Calculated properties

Formula & Space group & Theory & Result \\
\hline
Ti$_{4}$Fe$_{8}$SnC$_{3}$ & Pm$\bar{3}$m & DFT-r2SCAN & volume of the conventional unit cell 170.2 Å³; number of formula units Z 1 \\
Sn$_{3}$Pb$_{3}$Se$_{2}$Te$_{4}$ & Pm & BEEF-vdW & volume of the conventional unit cell 411.0 Å³; number of atoms in the cell 12 \\
GaAlP$_{2}$ & P3m1 & GFN1-xTB (tight binding) & volume of the conventional unit cell 87.69 Å³; number of formula units Z 1 \\
ordered W$_{0.25}$Mo$_{0.75}$Te$_{2}$ & Imm2 & optB88-vdW & volume of the conventional unit cell 654.2 Å³; number of atoms in the cell 24 \\
CsFeI$_{3}$ & C2/c & r²SCAN+U+rVV10 & volume of the conventional unit cell (20 atoms) 772.4 Å³ \\
ZrGaSi & P-6m2 & DFT-PBEsol & volume of the conventional unit cell 50.24 Å³; number of atoms in the cell 3 \\
W2Se3Te & Pm & r²SCAN+D3(BJ) & volume of the conventional unit cell (6 atoms) 136.0 Å³ \\
Ga$_{4}$B$_{3}$P$_{7}$ & R3m & PET-OMAD-S (machine-learned potential) & volume of the conventional unit cell (hexagonal axes, Z = 3) 680.4 Å³ \\